DFT results

Q: What does DFT-r2SCAN give for tetragonal Nb-Zn-Ga compound NbZnGa$_{2}$ in P4/mmm?
A: The colour parameter L* is 74, the color coordinate a* is 3, the CIELAB yellow-blue coordinate b* is 4 and the colour coordinate C* (CIELAB) is 5.

Q: What does DFT-r2SCAN give for tetragonal Sr-Pt-Ag-Zn compound Sr$_{2}$Pt$_{3}$AgZn$_{4}$ in P$\bar{4}$m2?
A: The colour parameter L* is 83, the color coordinate a* is -1, the CIELAB yellow-blue coordinate b* is 10 and the colour coordinate C* (CIELAB) is 10.

Task: estimate the DFT-r2SCAN result for orthorhombic Zr-Ta-Ga compound ZrTaGa in Ima2.
Answer: colour parameter L* 77, color coordinate a* 0.00, CIELAB yellow-blue coordinate b* 0.00 and colour coordinate C* (CIELAB) 0.00

Q: What does DFT-r2SCAN give for monoclinic La-Mg-Rh compound LaMg$_{11}$Rh in C2/m?
A: The colour parameter L* is 86, the color coordinate a* is 1, the CIELAB yellow-blue coordinate b* is 5 and the colour coordinate C* (CIELAB) is 5.

Q: What does DFT-r2SCAN give for tetragonal Sr-Ir-Zn-Ga compound Sr$_{2}$Ir$_{4}$ZnGa$_{3}$ in P$\bar{4}$m2?
A: The colour parameter L* is 80, the color coordinate a* is -1, the CIELAB yellow-blue coordinate b* is 2 and the colour coordinate C* (CIELAB) is 2.

Task: estimate the DFT-r2SCAN result for orthorhombic strontium copper germanide (SrCu$_{5}$Ge$_{2}$) in Immm.
Answer: colour parameter L* 81, color coordinate a* 2, CIELAB yellow-blue coordinate b* 19 and colour coordinate C* (CIELAB) 20

Task: estimate the DFT-r2SCAN result for hexagonal scandium osmium aluminum silicide (Sc$_{3}$OsAl$_{3}$Si$_{2}$) in P$\bar{6}$2m.
Answer: colour parameter L* 75, color coordinate a* 7, CIELAB yellow-blue coordinate b* -6 and colour coordinate C* (CIELAB) 9

Task: estimate the DFT-r2SCAN result for C15 TbMn$_{2}$.
Answer: colour parameter L* 76, color coordinate a* 4, CIELAB yellow-blue coordinate b* 1 and colour coordinate C* (CIELAB) 4